Calculated properties

r²SCAN gives NiInCu2 (space group I-4m2, no. 119) (same cell size and shape as NiAgCu2) a DOS near E_F (about ±0.2 eV) of 0.409 states/eV per atom, an average Fermi velocity of 7.340 10⁵ m/s, a max. atomic spin moment m_s of 0.000 μB, a direction-averaged Drude plasma frequency of 7.176 eV, an in-plane Drude plasma frequency of 6.630 eV and a Drude plasma energy ħω_p along the c axis of 8.160 eV. r²SCAN-L predicts that Mg4NiRh (space group Cmmm, no. 65) has a DOS near E_F (about ±0.2 eV) of 0.403 states/eV per atom. PBEsol predicts that YCo2B2 (space group Fddd, no. 70) (same cell size and shape as YIr2B2) has a DOS near E_F (about ±0.2 eV) of 0.549 states/eV per atom. MS0 predicts that Co2BiSbO6 (space group R-3, no. 148) (spin polarization neglected) has a DOS near E_F (about ±0.2 eV) of 0.481 states/eV per atom.